- PtVB5As2P4O26 in P2: r²SCAN unit cell volume (39 atoms) 455.9 Å³
- intermetallic AuCuSn2 in P-3m1, No. 164: r²SCAN+SOC unit cell volume 82.21 Å³, number of formula units Z 1
- sodium magnesium oxide Na2Mg2O3 in P2_1/c, No. 14: r²SCAN cell volume V 179.8 Å³, number of formula units Z 2
- potassium neptunium fluoride K2NpF6 in Immm, No. 71: r²SCAN unit cell volume 304.6 Å³, number of atoms in the cell 18